First-principles data

Formula & Method & Result \\
\hline
Pd(100) (Fm-3m) deposited on NaCl(100) (Fm-3m) & r2SCAN+rVV10 & shortest interfacial contact distance 2.56 Å; interfacial dipole energy 1.85 eV \\
Si₃Ge(110) (P-4m2) [diamond structure (100)] deposited on Cu₂ZnSnSe₄(100) (I-4) & r2SCAN+rVV10 & shortest interfacial contact distance 2.23 Å; interfacial dipole energy -0.94 eV \\
NdCd(110) (Pm-3m) deposited on HfSe₂(0001) (P-3m1) & r2SCAN+rVV10 & shortest interfacial contact distance 2.85 Å; interfacial dipole energy -1.49 eV \\
Mo(110) (Im-3m) deposited on BeP₂(11-1) (C2/c) & r2SCAN+rVV10 & shortest interfacial contact distance 2.41 Å; interfacial dipole energy -0.0449 eV \\
ZnGeN₂(010) (Pna2₁) deposited on C(100) (Fd-3m) & r2SCAN+rVV10 & shortest interfacial contact distance 1.30 Å \\
Au(100) (Fm-3m) deposited on BaTiO₃(100) (P4mm) & r2SCAN+rVV10 & shortest interfacial contact distance 2.51 Å; interfacial dipole energy 0.825 eV \\
Cmc21 MoP2(021) on C2/c Y2MoO6(100) & r2SCAN+rVV10 & shortest interfacial contact distance 1.61 Å; interfacial dipole energy 0.720 eV \\
Al(100) (Fm-3m) deposited on CaS(100) (Fm-3m), lattice match 2 & r2SCAN+rVV10 & shortest interfacial contact distance 2.55 Å; interfacial dipole energy 1.28 eV \\
LaSe(100) (Fm-3m) deposited on GaSb(100) (F-43m) & r2SCAN+rVV10 & shortest interfacial contact distance 3.15 Å; interfacial dipole energy -1.73 eV \\
Ti₅Se₄(110) (I4/m) deposited on AlInAs₂(100) (P-4m2) [zincblende (110)] & r2SCAN+rVV10 & shortest interfacial contact distance 2.60 Å; interfacial dipole energy -0.956 eV \\
CoSb₃(110) (Im-3) deposited on PbSe(110) (Fm-3m) & r2SCAN+rVV10 & shortest interfacial contact distance 2.44 Å \\
Im-3m Nb(110) on P63/mmc BaAgP(11-20) & r2SCAN+rVV10 & shortest interfacial contact distance 2.54 Å; interfacial dipole energy 1.87 eV \\